Simulation summary

According to r2SCAN+D3(BJ), Ga3InSe4 [No. 10] has a cell volume V of 413.8 Å³, a number of formula units Z of 2 and a volume per atom of 25.86 Å³.
According to MS2, CsCl-type ZnTm has a volume of the unit cell of 41.46 Å³, a number of atoms in the cell of 2 and a volume per atom of 20.73 Å³.
At the DFT-HSE06 level, MnPd4Zn3 [Pmmm] shows a cell volume (8 atoms) of 116.0 Å³.
According to r2SCAN+D3(BJ), Ti2Zr2SiGe [No. 74] has a cell volume V of 421.8 Å³ and a number of atoms in the cell of 24.
According to DFT-r2SCAN, BaVNiP2 [I-4m2] has a volume of the unit cell (10 atoms) of 194.8 Å³.
At the r2SCAN+rVV10 level, zinc cyanamide [No. 122] shows a unit cell volume of 410.2 Å³ and a number of formula units Z of 8.
At the DFT-PBE level, Ga2AlInZn2O8 [No. 8] shows a unit cell volume of 317.3 Å³, a number of atoms in the cell of 28 and a volume per atom of 11.33 Å³.
According to DFT-PBEsol, yttrium orthoaluminate [No. 167] has a cell volume (hexagonal axes) of 301.4 Å³ and a number of formula units Z of 6.
At the PET-OMAD-S (machine-learned potential) level, Nb3Ta2P5 [No. 166] shows a conventional cell volume (hexagonal axes) of 479.5 Å³, a number of formula units Z of 3 and a volume per atom of 15.98 Å³.
According to r2SCANh, ZnCaO2 [No. 62] has a volume of the conventional unit cell (Z = 4) of 189.3 Å³ and a volume per atom of 11.83 Å³.
According to PET-OMat-S (machine-learned potential), NiNbGe [No. 139] has a cell volume of 174.7 Å³ and a number of atoms in the cell of 12.
At the r2SCAN+rVV10 level, Sn4Te3S [No. 160] shows a unit cell volume (hexagonal axes) of 753.1 Å³ and a number of formula units Z of 3.
According to DFT-r2SCAN, WV3 [No. 63] has a unit cell volume of 222.9 Å³ and a number of atoms in the cell of 16.
According to DFT-r2SCAN, Zr6CuIn2 [P-62m] has a volume of the conventional unit cell of 196.9 Å³ and a number of formula units Z of 1.
According to DFT-r2SCAN, ZnTiSc [No. 129] has a cell volume V (6 atoms) of 109.6 Å³.
According to DFT-r2SCAN, IrRu3NaO8 [No. 8] has a unit-cell volume (Z = 2) of 289.6 Å³.
According to DFT-r2SCAN, Al2Ga3N3Sb2 [No. 8] has a cell volume (Z = 2) of 350.5 Å³.
According to DFT-r2SCAN, lanthanum titanium oxynitride [No. 24] has a unit cell volume of 245.8 Å³, a number of formula units Z of 4 and a volume per atom of 12.29 Å³.
At the DFT-r2SCAN level, SnAuLi2 [No. 216] shows a volume of the unit cell of 271.8 Å³ and a number of formula units Z of 4.
According to WC, K5AgO2Po [P4/mmm] has a cell volume (9 atoms) of 266.0 Å³.
At the DFT-r2SCAN level, AlFeY4 [No. 12] shows a volume of the conventional unit cell of 631.2 Å³, a number of atoms in the cell of 24 and a volume per atom of 26.30 Å³.
According to GFN1-xTB (tight binding), AlB5P6 [No. 38] has a unit-cell volume of 422.3 Å³ and a number of atoms in the cell of 24.
At the DFT-PBEsol level, RuPtCuAl6 [P4mm] shows a unit cell volume of 150.3 Å³, a number of atoms in the cell of 9 and a volume per atom of 16.70 Å³.
According to DFT-PBEsol, Mg6SSe4Te [No. 156] has a cell volume (12 atoms) of 319.2 Å³.